First-principles data

ScPdPtZn (F-43m) / PBEsol / lowest optical phonon at the zone centre (negative if imaginary): 105.0 cm⁻¹
Zn5Se4Te (I-4m2), +2% (100) biaxial strain, out-of-plane dimension fixed / PET-OMAD-S+D3(BJ) (machine-learned potential) / lowest optical phonon at the zone centre (negative if imaginary): 45.09 cm⁻¹
Al3ZnBa (I4mm) / MACE-MPA-0 (machine-learned potential) / lowest optical phonon at the zone centre (negative if imaginary): 87.71 cm⁻¹
TaMg2N3 (C2/c) / PBEsol / lowest optical phonon at the zone centre (negative if imaginary): 118.8 cm⁻¹ / mean electronic relative permittivity: 6.206 / mean lattice thermal conductivity at 300 K: 20.89 W/(m K) / mean lattice thermal conductivity at 300 K with a single isotope of each element: 21.07 W/(m K) / long-wavelength refractive index (mean over directions): 2.491
spinel In2CdO4, +2% (110) biaxial strain, out-of-plane dimension fixed / r2SCAN / lowest optical phonon at the zone centre (negative if imaginary): 86.78 cm⁻¹ / mean electronic relative permittivity: 4.508 / long-wavelength refractive index (mean over directions): 2.123
InCu2Rh (P4/mmm), under uniaxial strain of -1.2% in the [001] direction / r2SCAN / lowest optical phonon at the zone centre (negative if imaginary): 125.3 cm⁻¹
GaPt2Ti3 (P4/mmm) / LDA / lowest optical phonon at the zone centre (negative if imaginary): 70.20 cm⁻¹
AuAg2Sn (P3m1) / PBEsol / lowest optical phonon at the zone centre (negative if imaginary): 35.49 cm⁻¹
HgAcO6I (P312), +3% equibiaxial strain in (10-10) / PBEsol / lowest optical phonon at the zone centre (negative if imaginary): 22.40 cm⁻¹ / mean electronic relative permittivity: 4.243 / long-wavelength refractive index (mean over directions): 2.060
LaAuSO2 (P21) / MACE-MPA-0 (machine-learned potential) / lowest optical phonon at the zone centre (negative if imaginary): 36.53 cm⁻¹
Ti2Rh (I4/mmm), +1% biaxial strain in the (100) plane / PBEsol / lowest optical phonon at the zone centre (negative if imaginary): 172.3 cm⁻¹
PbAlPt (F-43m) / HSE06 / lowest optical phonon at the zone centre (negative if imaginary): 134.4 cm⁻¹